CaAu3Ga3 (P21/m) by r2SCAN -> volume of the conventional unit cell 269.5 Å³, number of atoms in the cell 14
La2CuGaO6 (P21/c) by r2SCAN -> unit cell volume (Z = 2) 233.2 Å³
Al₂Ni₃RhHf₂ (#156) by r2SCAN -> unit cell volume (8 atoms) 117.5 Å³
SnPd₆As (#12) by MACE-MPA-0 (machine-learned potential) (remark: doubtful: this method may have relaxed the cell to another structure than the given one) -> cell volume V 258.4 Å³, number of atoms in the cell 16
1T-TiSe2 (P-3m1) by r²SCAN+D3(BJ) -> unit cell volume 65.36 Å³, number of formula units Z 1
InGaO₃ (#161) by PBEsol -> conventional cell volume (hexagonal axes) 331.9 Å³, number of atoms in the cell 30
Be₂WB₂ (#139) by r2SCAN -> unit-cell volume 82.50 Å³, number of formula units Z 2
ZnBa (#221) by LDA -> volume of the conventional unit cell 54.75 Å³, number of atoms in the cell 2
Rb3CrMn2P3 (C2/m) by r²SCAN+rVV10 -> unit cell volume 863.3 Å³, number of formula units Z 4
HfZr2N3 (P-3m1) by r2SCAN -> cell volume V 71.46 Å³, number of atoms in the cell 6, volume per atom 11.91 Å³
AlY₂N₃ (#71) by AM05 -> volume of the conventional unit cell (12 atoms) 151.3 Å³
CrW₇ (#166) by r2SCAN -> unit cell volume (hexagonal axes, Z = 6) 740.2 Å³
hcp cadmium metal (#194) by PBEsol -> cell volume 41.77 Å³, number of atoms in the cell 2
Ga₂PtI₆Cl₂ (#12) by r²SCAN+rVV10 -> volume of the unit cell 792.9 Å³, number of atoms in the cell 22
Al₄CuTi (#123) by r2SCAN -> unit-cell volume (6 atoms) 107.7 Å³
paraelectric barium monoaluminate by PBEsol -> conventional cell volume (14 atoms) 206.6 Å³, volume per atom 14.75 Å³
RuFeHfGe (#216) by r2SCAN -> cell volume V (Z = 4) 226.2 Å³, volume per atom 14.14 Å³
CuAu₇ (#225) by PBEsol -> unit-cell volume 525.8 Å³, number of formula units Z 4
NiCoFe (#107) by SevenNet-0 (machine-learned potential) (remark: doubtful: it relaxed to a cell whose proportions differ from the given one's by over 8%) -> unit cell volume (Z = 2) 65.37 Å³, volume per atom 10.90 Å³
AuGdEuTe₃ (#11) by r²SCAN+rVV10 -> volume of the conventional unit cell (Z = 2) 363.1 Å³, volume per atom 30.26 Å³
Cd₄N₂Se (#63) by r2SCAN -> unit cell volume 484.0 Å³, number of atoms in the cell 28
W₂VNb (#65) by HSE06 -> unit-cell volume 124.2 Å³, number of formula units Z 2, volume per atom 15.53 Å³
RuVTe₃ (#148) by r2SCAN -> cell volume (hexagonal axes) 712.8 Å³, number of atoms in the cell 30, volume per atom 23.76 Å³
Rh₅Gd (#191) by r2SCAN -> cell volume (6 atoms) 100.4 Å³, volume per atom 16.73 Å³
HfVCN (#160) by PBEsol -> unit cell volume (hexagonal axes, Z = 3) 122.4 Å³
pyrite platinum pernitride by PET-MAD-S 1.6 (machine-learned potential) -> conventional cell volume (12 atoms) 112.4 Å³
Co₂TeO₆ (#136) by r2SCAN -> unit cell volume 171.9 Å³, number of formula units Z 2, volume per atom 9.550 Å³
Zn₃S₂Se (#44) by PBEsol+D3(BJ) -> unit cell volume (12 atoms) 241.9 Å³
In₂CuAu (#164) by PBEsol -> unit cell volume (4 atoms) 79.74 Å³
ordered Sn₀.₂₅Si₀.₂₅Ge₀.₅ (#115) by PBE -> volume of the unit cell 102.6 Å³, number of atoms in the cell 4, volume per atom 25.65 Å³
SnFe₂PbO₆ (#31) by SevenNet-l3i5 (machine-learned potential) (remark: not the ground state) -> cell volume V (20 atoms) 241.0 Å³, volume per atom 12.05 Å³
Sn₂CsBr₅ (#140) by PET-OMAD-S (machine-learned potential) -> unit-cell volume 1054 Å³, number of formula units Z 4